Simulation summary

compound	symmetry	system	functional	remark	result
PbSi4O9	C2, monoclinic	-	DFT-r2SCAN	-	minimum optical phonon frequency ω_min at the Γ point (imaginary modes negative) 56.51 cm^-1
SnGe4C	P3m1, trigonal	-	HSEsol	-	minimum optical phonon frequency ω_min at the Γ point (imaginary modes negative) 48.55 cm^-1
Be3CdTe4	P-43m, cubic	-	GFN1-xTB (tight binding)	-	minimum optical phonon frequency ω_min at the Γ point (imaginary modes negative) 74.47 cm^-1
ScAl2N3	Immm, orthorhombic	-	DFT-PBEsol	-	minimum optical phonon frequency ω_min at the Γ point (imaginary modes negative) 237.2 cm^-1; average lattice thermal conductivity at room temperature 16.61 W/(m·K); isotopically pure lattice thermal conductivity κ_pure at room temperature, averaged over x, y and z 16.62 W/(m·K)
CrNbWN3	P3m1, trigonal	-	PET-OMat-S (machine-learned potential)	not the ground state	minimum optical phonon frequency ω_min at the Γ point (imaginary modes negative) 32.58 cm^-1
LiY2AuO2Te2	P-4m2	+2.4% uniaxial strain along [100], other dimensions held	DFT-PBEsol	-	minimum optical phonon frequency ω_min at the Γ point (imaginary modes negative) 33.57 cm^-1
V3Cr	P4/mmm, tetragonal	-	DFT-HSE06	-	minimum optical phonon frequency ω_min at the Γ point (imaginary modes negative) 90.34 cm^-1
1T-molybdenum ditelluride	-	-	BEEF-vdW	-	minimum optical phonon frequency ω_min at the Γ point (imaginary modes negative) 107.6 cm^-1
nitrogen	P6_3/mmc, hexagonal	ε_[11-20] = +3%, uniaxial	rev-vdW-DF2	-	minimum optical phonon frequency ω_min at the Γ point (imaginary modes negative) -50.30 cm^-1
Fe6PtPdMn2	P4mm	-	MACE-MPA-0 (machine-learned potential)	-	minimum optical phonon frequency ω_min at the Γ point (imaginary modes negative) 53.51 cm^-1
YCu3P2	P-3m1, trigonal	-	DFT-HSE06	-	minimum optical phonon frequency ω_min at the Γ point (imaginary modes negative) 97.18 cm^-1
CuGaI4	I-4, tetragonal	at a pressure of 1 GPa	DFT-r2SCAN	-	minimum optical phonon frequency ω_min at the Γ point (imaginary modes negative) 45.95 cm^-1
ordered In0.25Ga0.75As0.25Sb0.75	Cm, monoclinic	-	DFT-r2SCAN	-	minimum optical phonon frequency ω_min at the Γ point (imaginary modes negative) 35.53 cm^-1
BaMgZnAl	F-43m, cubic	at a pressure of 1.5 GPa	PET-OMAD-S (machine-learned potential)	-	minimum optical phonon frequency ω_min at the Γ point (imaginary modes negative) 92.01 cm^-1
Sc2GeSb	R-3m, rhombohedral	in the unit cell of Sc2SnSb	DFT-r2SCAN	-	minimum optical phonon frequency ω_min at the Γ point (imaginary modes negative) 102.5 cm^-1
ReNbB2	Amm2, orthorhombic	-	HSEsol	-	minimum optical phonon frequency ω_min at the Γ point (imaginary modes negative) 192.6 cm^-1